DFT results

We ran r²SCAN+rVV10 on rhombohedral Mn1 S2 Se4 V2 (R3m) and found that its phonon free energy F<sub>ph</sub>(50 K) is 36 meV per atom, its phonon free energy F<sub>ph</sub>(100 K) is 34 meV per atom, its phonon free energy F<sub>ph</sub>(200 K) is 18 meV per atom, its phonon free energy F<sub>ph</sub>(298 K) is -8 meV per atom, its phonon free energy F<sub>ph</sub>(600 K) is -130 meV per atom and its phonon free energy F<sub>ph</sub>(1000 K) is -351 meV per atom.
When rhombohedral Sb4 Te3 (R-3m) is calculated with r²SCAN+rVV10, the phonon free energy F<sub>ph</sub>(50 K) is 15 meV per atom, the phonon free energy F<sub>ph</sub>(100 K) is 7 meV per atom, the phonon free energy F<sub>ph</sub>(200 K) is -26 meV per atom, the phonon free energy F<sub>ph</sub>(298 K) is -70 meV per atom, the phonon free energy F<sub>ph</sub>(600 K) is -250 meV per atom and the phonon free energy F<sub>ph</sub>(1000 K) is -549 meV per atom.
We ran r²SCAN on monoclinic F6 Hf1 Sr1 (P2<sub>1</sub>/c) and found that its phonon free energy F<sub>ph</sub>(50 K) is 47 meV per atom, its phonon free energy F<sub>ph</sub>(100 K) is 43 meV per atom, its phonon free energy F<sub>ph</sub>(200 K) is 28 meV per atom, its phonon free energy F<sub>ph</sub>(298 K) is 3 meV per atom, its phonon free energy F<sub>ph</sub>(600 K) is -113 meV per atom and its phonon free energy F<sub>ph</sub>(1000 K) is -324 meV per atom.
We ran r²SCAN+U on tetragonal Fe1 O6 Sb1 V1 (P4<sub>2</sub>nm) and found that its phonon free energy F<sub>ph</sub>(50 K) is 74 meV per atom, its phonon free energy F<sub>ph</sub>(100 K) is 73 meV per atom, its phonon free energy F<sub>ph</sub>(200 K) is 67 meV per atom, its phonon free energy F<sub>ph</sub>(298 K) is 54 meV per atom, its phonon free energy F<sub>ph</sub>(600 K) is -21 meV per atom and its phonon free energy F<sub>ph</sub>(1000 K) is -174 meV per atom.
We ran r²SCAN+rVV10 on trigonal Ba3 Bi2 (P-3m1) and found that its phonon free energy F<sub>ph</sub>(50 K) is 10 meV per atom, its phonon free energy F<sub>ph</sub>(100 K) is -2 meV per atom, its phonon free energy F<sub>ph</sub>(200 K) is -41 meV per atom, its phonon free energy F<sub>ph</sub>(298 K) is -93 meV per atom, its phonon free energy F<sub>ph</sub>(600 K) is -296 meV per atom and its phonon free energy F<sub>ph</sub>(1000 K) is -625 meV per atom.
We ran r²SCAN on monoclinic ZnAs<sub>2</sub> and found that its phonon free energy F<sub>ph</sub>(50 K) is 31 meV per atom, its phonon free energy F<sub>ph</sub>(100 K) is 27 meV per atom, its phonon free energy F<sub>ph</sub>(200 K) is 8 meV per atom, its phonon free energy F<sub>ph</sub>(298 K) is -22 meV per atom, its phonon free energy F<sub>ph</sub>(600 K) is -157 meV per atom and its phonon free energy F<sub>ph</sub>(1000 K) is -394 meV per atom.
We ran r²SCAN on cubic Al1 C4 Ti3 (Pm-3m) and found that its phonon free energy F<sub>ph</sub>(50 K) is 79 meV per atom, its phonon free energy F<sub>ph</sub>(100 K) is 78 meV per atom, its phonon free energy F<sub>ph</sub>(200 K) is 74 meV per atom, its phonon free energy F<sub>ph</sub>(298 K) is 63 meV per atom, its phonon free energy F<sub>ph</sub>(600 K) is -4 meV per atom and its phonon free energy F<sub>ph</sub>(1000 K) is -146 meV per atom.
When tetragonal As2 La1 O8 Y1 (I-4) is calculated with r²SCAN, the phonon free energy F<sub>ph</sub>(50 K) is 72 meV per atom, the phonon free energy F<sub>ph</sub>(100 K) is 71 meV per atom, the phonon free energy F<sub>ph</sub>(200 K) is 62 meV per atom, the phonon free energy F<sub>ph</sub>(298 K) is 46 meV per atom, the phonon free energy F<sub>ph</sub>(600 K) is -38 meV per atom and the phonon free energy F<sub>ph</sub>(1000 K) is -204 meV per atom.
When cubic Ga1 Ir1 Ru1 Zr1 (F-43m) is calculated with r²SCAN, the phonon free energy F<sub>ph</sub>(50 K) is 31 meV per atom, the phonon free energy F<sub>ph</sub>(100 K) is 28 meV per atom, the phonon free energy F<sub>ph</sub>(200 K) is 11 meV per atom, the phonon free energy F<sub>ph</sub>(298 K) is -17 meV per atom, the phonon free energy F<sub>ph</sub>(600 K) is -147 meV per atom and the phonon free energy F<sub>ph</sub>(1000 K) is -378 meV per atom.
When tetragonal B1 F5 Pd1 (P4/n) is calculated with r²SCAN, the phonon free energy F<sub>ph</sub>(50 K) is 73 meV per atom, the phonon free energy F<sub>ph</sub>(100 K) is 70 meV per atom, the phonon free energy F<sub>ph</sub>(200 K) is 57 meV per atom, the phonon free energy F<sub>ph</sub>(298 K) is 37 meV per atom, the phonon free energy F<sub>ph</sub>(600 K) is -59 meV per atom and the phonon free energy F<sub>ph</sub>(1000 K) is -241 meV per atom.
We ran r²SCAN on CuFeS2 (I-42d) and found that its phonon free energy F<sub>ph</sub>(50 K) is 39 meV per atom, its phonon free energy F<sub>ph</sub>(100 K) is 36 meV per atom, its phonon free energy F<sub>ph</sub>(200 K) is 19 meV per atom, its phonon free energy F<sub>ph</sub>(298 K) is -7 meV per atom, its phonon free energy F<sub>ph</sub>(600 K) is -128 meV per atom and its phonon free energy F<sub>ph</sub>(1000 K) is -348 meV per atom.
When rhombohedral As1 Ga1 In1 P1 (R3m) is calculated with r²SCAN+rVV10, the phonon free energy F<sub>ph</sub>(50 K) is 35 meV per atom, the phonon free energy F<sub>ph</sub>(100 K) is 30 meV per atom, the phonon free energy F<sub>ph</sub>(200 K) is 12 meV per atom, the phonon free energy F<sub>ph</sub>(298 K) is -18 meV per atom, the phonon free energy F<sub>ph</sub>(600 K) is -149 meV per atom and the phonon free energy F<sub>ph</sub>(1000 K) is -382 meV per atom.